Calculated properties

InAl3STe5 in No. 8 was studied in BEEF-vdW, where its cell volume V (20 atoms) equals 652.5 Å³.

CaTeO3 in No. 29 was studied in r2SCAN+rVV10, where its unit-cell volume equals 672.0 Å³, its number of atoms in the cell equals 40 and its volume per atom equals 16.80 Å³.